DFT results

MgSb (magnesium antimonide) [#61]
functional: r²SCAN+rVV10
distance to the next valence band: 0.00 eV

RbTlCuCl4 (rubidium thallium copper chloride) [#11]
functional: r²SCAN+rVV10 shifted to the HSE06 gap
refractive index at long wavelengths: 1.89
electronic permittivity: 3.58
refractive index at 589 nm: 2.24
birefringence at long wavelengths: 0.173
birefringence at 589 nm: 0.584
onset of direct absorption at 1 per μm: 2.21 eV

KPu2F8 (potassium plutonium fluoride) [#12]
functional: r²SCAN+U
field gradient Vzz (K): 0.67 ×10²¹ V/m²
field gradient's asymmetry (K): 0.28
quadrupole coupling size (K): 0.976 MHz
highest NQR line (K): 0.495 MHz

TaNi3 [Pmmn]
functional: DFT-r2SCAN
calculated band gap: 0.00 eV

LaY2Ru intermetallic [#63]
functional: DFT-r2SCAN
field gradient Vzz (Ru): -10.6 ×10²¹ V/m²
field gradient's asymmetry (Ru): 0.27
quadrupole coupling size (Ru): 118 MHz
highest NQR line (Ru): 35.0 MHz

LiSbO2 [#15]
functional: G0W0 with spin-orbit coupling
calculated band gap: 3.57 eV

Sc2Pt2InAl3 [Cm]
functional: DFT-r2SCAN
remark: metallic, and in good metals electrons carry most of the heat
bulk over shear modulus: 2.07
longitudinal sound speed: 5.03 km/s
transverse sound speed: 2.73 km/s
mean sound speed: 3.04 km/s
Debye temperature: 346 K
minimum lattice thermal conductivity: 0.85 W/(m K)

TaRuRh2 [P4/mmm], neutral Ru-on-Ta antisite, 32-atom cell, from the pure elements
functional: r²SCAN+SOC
remark: doubtful: it includes the strain energy of another functional's geometry
formation energy: 2.52 eV